DFT results

[PET-OMat-S+D3(BJ) (machine-learned potential)] Zn2CdSe3 (space group P3m1, no. 156): volume of the unit cell (Z = 1) = 147.5 Å³, volume per atom = 24.59 Å³
[SCAN+rVV10] MoNbS3Se (space group P3m1, no. 156): unit cell volume = 115.8 Å³, number of atoms in the cell = 6